Pb2GeSiO8 (I-4) by r²SCAN -> volume of the conventional unit cell 264.6 Å³, number of formula units Z 2
MgLaIrGe2 (C2) by GGA-PBEsol -> volume of the conventional unit cell 586.3 Å³, number of atoms in the cell 30
MgRuO4 (Cmcm) by r²SCAN -> volume of the conventional unit cell 310.3 Å³, number of atoms in the cell 24
CoPtNi4 (P2/m) by HSE (remark: doubtful: it relaxed to a cell whose proportions differ from the given one's by over 8%) -> volume of the conventional unit cell 73.05 Å³, number of formula units Z 1